Simulation summary

- Ca2Pd2Sb in Immm: PBEsol volume of the conventional unit cell (Z = 2) 219.9 Å³
- LiCaBO3 (lithium calcium borate) in P-1, #2: MACE-MPA-0+D3(BJ) (machine-learned potential) volume of the conventional unit cell (12 atoms) 134.2 Å³
- orthorhombic cesium lead bromide: PBEsol volume of the conventional unit cell (Z = 4) 734.6 Å³
- NiPd in R-3m, #166: PBEsol volume of the conventional unit cell (hexagonal axes) 76.45 Å³, number of formula units Z 3
- PbMn15S16 in R-3m, #166: HSE06 volume of the conventional unit cell (hexagonal axes, Z = 3) 1747 Å³
- CuAuAl2Te4 in I-4, #82: r2SCAN+rVV10 volume of the conventional unit cell 452.2 Å³, number of atoms in the cell 16
- Cd2Mg2HgZnS6 in Cm: HSE06 volume of the conventional unit cell 566.9 Å³, number of atoms in the cell 24
- SrLa2RuO6 in R-3, #148: r2SCAN volume of the conventional unit cell (hexagonal axes) 443.9 Å³, number of formula units Z 3
- Lu2Cu6ScIn3O12 in P-31m: r2SCAN+U volume of the conventional unit cell 331.2 Å³, number of atoms in the cell 24, volume per atom 13.80 Å³
- Hg2Nb2O7 in Fd-3m, #227: r2SCAN+rVV10 volume of the conventional unit cell (Z = 8) 1141 Å³
- MgTiAg4 in Cmmm, #65: PBEsol volume of the conventional unit cell (12 atoms) 200.3 Å³
- Hf2MnPt9 in P4/mmm, #123: BEEF-vdW volume of the conventional unit cell 194.9 Å³, number of formula units Z 1
- Li3MgTaO5 in P-1: r2SCAN volume of the conventional unit cell (Z = 2) 187.4 Å³
- Sn2TeSe in Pmc2_1, #26: rVV10 volume of the conventional unit cell 253.3 Å³, number of formula units Z 2, volume per atom 31.66 Å³
- LaMnBiO6 in P312, #149: PBEsol+U (remark: not the ground state) volume of the conventional unit cell (9 atoms) 124.8 Å³
- Pb8Cr7PoO32 in P1: r2SCAN volume of the conventional unit cell (Z = 1) 722.9 Å³